Ir1 Se2 (space group #136) by DFT-r2SCAN -> volume of the conventional unit cell (Z = 2) 124.9 Å³, volume per atom 20.82 Å³
Co4 Fe5 Ni1 (space group #123) by EAM (force field) -> volume of the conventional unit cell 114.0 Å³, number of formula units Z 1, volume per atom 11.40 Å³
Co1 Ge1 Mg1 (space group #129) by r²SCAN+rVV10 -> volume of the conventional unit cell (6 atoms) 90.16 Å³
Mn1 O4 U1 (space group #74) by r²SCAN+U -> volume of the conventional unit cell (24 atoms) 312.5 Å³, volume per atom 13.02 Å³
NaLiZrMoO6 (space group R3) by DFT-PBE -> volume of the conventional unit cell (hexagonal axes, Z = 3) 353.9 Å³
Co4 Si1 Y1 (space group #65) by DFT-r2SCAN -> volume of the conventional unit cell 167.3 Å³, number of formula units Z 2
S6 Sc1 Tm3 (space group #146) by DFT-r2SCAN -> volume of the conventional unit cell (hexagonal axes) 731.7 Å³, number of formula units Z 3, volume per atom 24.39 Å³
C1 Hf1 N2 Zr2 (space group #139) by MACE-MPA-0 (machine-learned potential) -> volume of the conventional unit cell 147.1 Å³, number of atoms in the cell 12
As2 Ba1 Ca1 Zn1 (space group #36) by MACE-MPA-0+D3(BJ) (machine-learned potential) -> volume of the conventional unit cell (20 atoms) 521.9 Å³
KLi2SrH6 (space group Fm-3m) by DFT-r2SCAN -> volume of the conventional unit cell 459.6 Å³, number of formula units Z 4
Pb2CdS3 (space group P-3m1) by PET-OMAD-S (machine-learned potential) -> volume of the conventional unit cell 141.4 Å³, number of atoms in the cell 6
B6 P1 Sb5 (space group #157) by DFT-r2SCAN -> volume of the conventional unit cell 201.8 Å³, number of atoms in the cell 12
Ag2 O1 Rb6 S1 (space group #225) by DFT-HSE06 -> volume of the conventional unit cell 1710 Å³, number of formula units Z 4
2H-NbS2 (space group #194) by DFT-r2SCAN -> volume of the conventional unit cell 123.1 Å³, number of formula units Z 2
As2 Ba1 Be2 (space group #139) by r²SCAN+rVV10 -> volume of the conventional unit cell (10 atoms) 195.7 Å³
Re1 Si1 Zr1 (space group #139) by DFT-PBE -> volume of the conventional unit cell 207.0 Å³, number of formula units Z 4, volume per atom 17.25 Å³
Al1 O6 Os2 (space group #136) by DFT-r2SCAN -> volume of the conventional unit cell 179.5 Å³, number of atoms in the cell 18
C1 Ge1 Pb1 Sn1 (space group #115) by r²SCAN+rVV10 -> volume of the conventional unit cell 183.5 Å³, number of formula units Z 2, volume per atom 22.94 Å³
Ag1 F6 Rb2 Tl1 (space group #12) by PET-OMAD-S (machine-learned potential) -> volume of the conventional unit cell 359.3 Å³, number of atoms in the cell 20, volume per atom 17.96 Å³
rocksalt CsCl by DFT-PBE -> volume of the conventional unit cell 352.9 Å³, number of formula units Z 4, volume per atom 44.11 Å³
Sr2ZnGeN (space group P21/m) by DFT-HSE06 -> volume of the conventional unit cell 235.1 Å³, number of formula units Z 2
Cr1 Mg2 O4 (space group #139) by MACE-MPA-0 (machine-learned potential) -> volume of the conventional unit cell (Z = 2) 152.9 Å³, volume per atom 10.92 Å³
w-InN by r²SCAN+rVV10+SOC -> volume of the conventional unit cell 61.80 Å³, number of formula units Z 2
Nb2AuC (space group P63/mmc) by DFT-r2SCAN -> volume of the conventional unit cell (8 atoms) 119.8 Å³, volume per atom 14.97 Å³